Calculations on Ba2TlO3Br (space group P4/nmm) with PBEsol yield a volume of the unit cell (14 atoms) of 287.9 Å³. Calculations on V2MnCo2NiSb3 (space group Imm2) with r2SCAN yield a volume of the unit cell (18 atoms) of 296.5 Å³ and a volume per atom of 16.47 Å³.